DFT results

MgHgS2 (space group Pmc21) was studied in DFT-r2SCAN (remark: signs depend on the cell's orientation), where its piezoelectric stress constant (e$_{15}$) equals 0.32 C/m², its piezoelectric stress constant (e$_{24}$) equals 0.24 C/m², its piezoelectric stress constant (e$_{31}$) equals 0.36 C/m², its piezoelectric stress constant (e$_{32}$) equals 0.34 C/m² and its piezoelectric stress constant (e$_{33}$) equals -0.50 C/m².

Within r²SCAN and HSE06, BaAgPdF6 (space group P1) (remark: signs depend on the cell's orientation) is found to have a piezoelectric stress constant (e$_{21}$) of 0.06 C/m², a piezoelectric stress constant (e$_{22}$) of -0.09 C/m², a piezoelectric stress constant (e$_{23}$) of 0.16 C/m², a piezoelectric stress constant (e$_{24}$) of 0.14 C/m², a piezoelectric stress constant (e$_{25}$) of 0.01 C/m² and a piezoelectric stress constant (e$_{26}$) of 0.04 C/m².

Ge$_{7}$F$_{16}$ (space group Cc) was studied in r²SCAN+rVV10 and r²SCAN (remark: signs depend on the cell's orientation), where its piezoelectric stress constant (e$_{31}$) equals 0.97 C/m², its piezoelectric stress constant (e$_{32}$) equals 0.43 C/m², its piezoelectric stress constant (e$_{33}$) equals 1.22 C/m² and its piezoelectric stress constant (e$_{35}$) equals -1.08 C/m².

Within DFT-r2SCAN, PdF$_{4}$ (palladium tetrafluoride) (space group Fdd2) (remark: signs depend on the cell's orientation) is found to have a piezoelectric stress constant (e$_{15}$) of -0.12 C/m², a piezoelectric stress constant (e$_{24}$) of -0.12 C/m², a piezoelectric stress constant (e$_{31}$) of -0.28 C/m², a piezoelectric stress constant (e$_{32}$) of -0.28 C/m² and a piezoelectric stress constant (e$_{33}$) of -0.29 C/m².

CoMnP$_{2}$O$_{7}$ (space group P1) was studied in r²SCAN+U and HSE06 (remark: signs depend on the cell's orientation), where its piezoelectric stress constant (e$_{21}$) equals -0.19 C/m², its piezoelectric stress constant (e$_{22}$) equals 0.07 C/m², its piezoelectric stress constant (e$_{23}$) equals -0.32 C/m², its piezoelectric stress constant (e$_{24}$) equals -0.01 C/m², its piezoelectric stress constant (e$_{25}$) equals 0.12 C/m² and its piezoelectric stress constant (e$_{26}$) equals 0.04 C/m².

Within r²SCAN and HSE06, BaCuTe$_{2}$O$_{7}$ (space group Ama2) (remark: signs depend on the cell's orientation) is found to have a piezoelectric stress constant (e$_{15}$) of 0.01 C/m², a piezoelectric stress constant (e$_{24}$) of -0.11 C/m², a piezoelectric stress constant (e$_{31}$) of -0.22 C/m², a piezoelectric stress constant (e$_{32}$) of -0.22 C/m² and a piezoelectric stress constant (e$_{33}$) of -0.73 C/m².

Within r²SCAN+rVV10 and r²SCAN, Au2SnS3 (space group Cmc21) (remark: signs depend on the cell's orientation) is found to have a piezoelectric stress constant (e$_{15}$) of -0.03 C/m², a piezoelectric stress constant (e$_{24}$) of -0.08 C/m², a piezoelectric stress constant (e$_{31}$) of 0.01 C/m², a piezoelectric stress constant (e$_{32}$) of -0.08 C/m² and a piezoelectric stress constant (e$_{33}$) of 0.15 C/m².

Within r²SCAN+rVV10 and HSE06, VC$_{10}$N$_{2}$H$_{8}$F$_{3}$ (space group I222) (remark: signs depend on the cell's orientation) is found to have a piezoelectric stress constant (e$_{14}$) of 0.14 C/m², a piezoelectric stress constant (e$_{25}$) of -0.02 C/m² and a piezoelectric stress constant (e$_{36}$) of -0.01 C/m².

ZnGa$_{4}$As$_{4}$S (space group R3m) was studied in DFT-r2SCAN (remark: signs depend on the cell's orientation), where its piezoelectric stress constant (e$_{15}$) equals -0.12 C/m², its piezoelectric stress constant (e$_{22}$) equals -0.17 C/m², its piezoelectric stress constant (e$_{31}$) equals -0.14 C/m² and its piezoelectric stress constant (e$_{33}$) equals 0.17 C/m².

ZnAl2SeS3 (space group P1) was studied in DFT-r2SCAN (remark: signs depend on the cell's orientation), where its piezoelectric stress constant (e$_{21}$) equals 0.01 C/m², its piezoelectric stress constant (e$_{22}$) equals 0.00 C/m², its piezoelectric stress constant (e$_{23}$) equals 0.01 C/m², its piezoelectric stress constant (e$_{24}$) equals -0.01 C/m², its piezoelectric stress constant (e$_{25}$) equals -0.13 C/m² and its piezoelectric stress constant (e$_{26}$) equals 0.00 C/m².

La3Ge6N11 (space group P4bm) was studied in DFT-r2SCAN (remark: signs depend on the cell's orientation), where its piezoelectric stress constant (e$_{15}$) equals -0.61 C/m², its piezoelectric stress constant (e$_{31}$) equals -0.44 C/m² and its piezoelectric stress constant (e$_{33}$) equals -1.30 C/m².

Sr2BiAlTe5 (space group Cmc21) was studied in r²SCAN+rVV10 and r²SCAN (remark: signs depend on the cell's orientation), where its piezoelectric stress constant (e$_{15}$) equals 0.30 C/m², its piezoelectric stress constant (e$_{24}$) equals 0.02 C/m², its piezoelectric stress constant (e$_{31}$) equals 0.19 C/m², its piezoelectric stress constant (e$_{32}$) equals 0.50 C/m² and its piezoelectric stress constant (e$_{33}$) equals -0.07 C/m².

MgMnO(PO4) (space group Cc) was studied in r²SCAN+U and HSE06 (remark: signs depend on the cell's orientation), where its piezoelectric stress constant (e$_{31}$) equals -0.45 C/m², its piezoelectric stress constant (e$_{32}$) equals -0.06 C/m², its piezoelectric stress constant (e$_{33}$) equals -0.85 C/m² and its piezoelectric stress constant (e$_{35}$) equals 0.34 C/m².

Within r²SCAN+U and HSE06, TiV$_{3}$O$_{9}$ (space group Cc) (remark: signs depend on the cell's orientation) is found to have a piezoelectric stress constant (e$_{31}$) of -0.31 C/m², a piezoelectric stress constant (e$_{32}$) of -0.14 C/m², a piezoelectric stress constant (e$_{33}$) of 0.23 C/m² and a piezoelectric stress constant (e$_{35}$) of 0.14 C/m².

Within DFT-r2SCAN, chalcopyrite zinc germanium nitride (remark: signs depend on the cell's orientation) is found to have a piezoelectric stress constant (e$_{14}$) of 0.40 C/m² and a piezoelectric stress constant (e$_{36}$) of 0.34 C/m².

Within DFT-r2SCAN, HfZr$_{2}$Ni$_{4}$Bi$_{4}$ (space group I-42m) (remark: signs depend on the cell's orientation) is found to have a piezoelectric stress constant (e$_{14}$) of -0.14 C/m² and a piezoelectric stress constant (e$_{36}$) of -0.12 C/m².

SrV4O10 (space group Cm) was studied in r²SCAN+U and HSE06 (remark: signs depend on the cell's orientation), where its piezoelectric stress constant (e$_{11}$) equals 1.94 C/m², its piezoelectric stress constant (e$_{12}$) equals -0.69 C/m², its piezoelectric stress constant (e$_{13}$) equals -0.10 C/m², its piezoelectric stress constant (e$_{15}$) equals 0.35 C/m², its piezoelectric stress constant (e$_{24}$) equals 0.05 C/m² and its piezoelectric stress constant (e$_{26}$) equals -0.01 C/m².

Within DFT-r2SCAN, CaBi2HfO6 (space group R3) (remark: signs depend on the cell's orientation) is found to have a piezoelectric stress constant (e$_{11}$) of -0.71 C/m², a piezoelectric stress constant (e$_{14}$) of -1.03 C/m², a piezoelectric stress constant (e$_{15}$) of -2.23 C/m², a piezoelectric stress constant (e$_{22}$) of -2.28 C/m², a piezoelectric stress constant (e$_{31}$) of -3.09 C/m² and a piezoelectric stress constant (e$_{33}$) of -2.27 C/m².

Within r²SCAN+rVV10 and r²SCAN, In$_{2}$(BF$_{4}$)F (space group Cm) (remark: signs depend on the cell's orientation) is found to have a piezoelectric stress constant (e$_{31}$) of -0.31 C/m², a piezoelectric stress constant (e$_{32}$) of -0.03 C/m², a piezoelectric stress constant (e$_{33}$) of -0.21 C/m² and a piezoelectric stress constant (e$_{35}$) of 0.01 C/m².

MgGaAlTe$_{4}$ (space group I-4) was studied in r²SCAN+rVV10 and r²SCAN (remark: signs depend on the cell's orientation), where its piezoelectric stress constant (e$_{14}$) equals 0.08 C/m², its piezoelectric stress constant (e$_{15}$) equals 0.00 C/m², its piezoelectric stress constant (e$_{31}$) equals 0.00 C/m² and its piezoelectric stress constant (e$_{36}$) equals 0.12 C/m².

ordered Cd$_{0.2}$Zn$_{0.8}$Se$_{0.8}$S$_{0.2}$ (space group Imm2) was studied in DFT-r2SCAN (remark: signs depend on the cell's orientation), where its piezoelectric stress constant (e$_{15}$) equals -0.07 C/m², its piezoelectric stress constant (e$_{24}$) equals 0.09 C/m², its piezoelectric stress constant (e$_{31}$) equals -0.06 C/m², its piezoelectric stress constant (e$_{32}$) equals 0.08 C/m² and its piezoelectric stress constant (e$_{33}$) equals 0.00 C/m².

LaP$_{2}$ (lanthanum diphosphide) (space group Cc) was studied in DFT-r2SCAN (remark: signs depend on the cell's orientation), where its piezoelectric stress constant (e$_{31}$) equals -0.08 C/m², its piezoelectric stress constant (e$_{32}$) equals 0.11 C/m², its piezoelectric stress constant (e$_{33}$) equals -0.08 C/m² and its piezoelectric stress constant (e$_{35}$) equals -0.09 C/m².

Mg(IO$_{3}$)$_{2}$ (magnesium iodate) (space group P2$_{1}$) was studied in DFT-r2SCAN (remark: signs depend on the cell's orientation), where its piezoelectric stress constant (e$_{34}$) equals 0.82 C/m² and its piezoelectric stress constant (e$_{36}$) equals -0.07 C/m².

Within r²SCAN+U+rVV10 and HSE06, FeCl$_{3}$ (ferric chloride) (space group P312) (remark: signs depend on the cell's orientation) is found to have a piezoelectric stress constant (e$_{14}$) of 0.00 C/m² and a piezoelectric stress constant (e$_{22}$) of 0.00 C/m².